Within DFT (PBEsol), Sb₆WO₁₂ (R-3, rhombohedral) is found to have a C33 of 115.5 GPa, a C44 of 18.87 GPa, a highest zone-center phonon frequency of the computed cell of 840.1 cm-1, a Poisson's ratio (Voigt–Reuss–Hill average) of 0.277, a longitudinal wave velocity of the polycrystalline aggregate of 2.966 km s⁻¹ and a S-wave velocity of the polycrystalline material of 1.646 km s⁻¹.